Computed values

[PBE] WRuCuAl5 (P4/mmm): volume of the conventional unit cell (8 atoms) = 115.4 Å³
[LDA] NpB2C (R-3m): volume of the unit cell (hexagonal axes, 36 atoms) = 374.9 Å³, volume per atom = 10.41 Å³
[r2SCAN] Rh7Al3 (C2/m): cell volume V (20 atoms) = 272.2 Å³, volume per atom = 13.61 Å³
[PET-OMat-S (machine-learned potential)] AcSeBr (P4/nmm): cell volume V (Z = 2) = 208.4 Å³, volume per atom = 34.73 Å³
[PBEsol] Na3Ag2 (P4/mmm): unit cell volume = 241.5 Å³, number of formula units Z = 2
[r2SCAN] γ-TiAl (P4/mmm): volume of the conventional unit cell = 32.11 Å³, number of atoms in the cell = 2
[r2SCAN] TiPdP (Pnma): volume of the conventional unit cell (12 atoms) = 172.4 Å³, volume per atom = 14.37 Å³
[PBEsol+U] cubic perovskite KFeF3 (remark: not the ground state): unit cell volume = 69.88 Å³, number of atoms in the cell = 5, volume per atom = 13.98 Å³
[rVV10] Ta2CS2 (C2/m): unit cell volume (Z = 2) = 163.7 Å³, volume per atom = 16.37 Å³
[r2SCAN] Zr3TaN (Pm-3m): volume of the conventional unit cell (Z = 1) = 90.70 Å³
[PBEsol] AuSnAs (R3m): conventional cell volume (hexagonal axes) = 260.4 Å³, number of atoms in the cell = 9, volume per atom = 28.93 Å³
[HISS] Mg2Cd2Hg2TeS5 (C2): cell volume V (Z = 2) = 619.1 Å³, volume per atom = 25.80 Å³
[PBEsol] Al5P2As2Sb (Imm2): unit cell volume = 460.9 Å³, number of atoms in the cell = 20, volume per atom = 23.04 Å³
[r2SCAN] TbNi4B (P6/mmm): volume of the unit cell (Z = 2) = 145.7 Å³
[PBEsol] Ba4HfZrPb2O12 (I4/mmm): unit cell volume = 600.8 Å³, number of atoms in the cell = 40
[r2SCAN] BaCaTi2O6 (P4/mmm): unit cell volume (10 atoms) = 121.3 Å³, volume per atom = 12.13 Å³
[r2SCAN+rVV10] BiTcO5 (P-1): cell volume V = 223.3 Å³, number of formula units Z = 2
[r2SCAN] Rb2PaMoO6 (I4/mmm): cell volume = 296.0 Å³, number of formula units Z = 2, volume per atom = 14.80 Å³
[r2SCAN] Sc2InIO8 (Cmmm): unit cell volume = 290.9 Å³, number of atoms in the cell = 24, volume per atom = 12.12 Å³
[PBE] Al3NP2 (P3m1): cell volume V (Z = 1) = 103.5 Å³, volume per atom = 17.25 Å³
[PBEsol] Ga2GeSe (I-42d): volume of the conventional unit cell (Z = 4) = 377.7 Å³
[r2SCAN] LiSiB (F-43m): unit cell volume (12 atoms) = 124.4 Å³
[r2SCAN+D3(BJ)] Hf2TiO6 (P-3m1): cell volume V = 118.4 Å³, number of atoms in the cell = 9
[r2SCAN] rock-salt NbC (Fm-3m): cell volume V (8 atoms) = 90.00 Å³, volume per atom = 11.25 Å³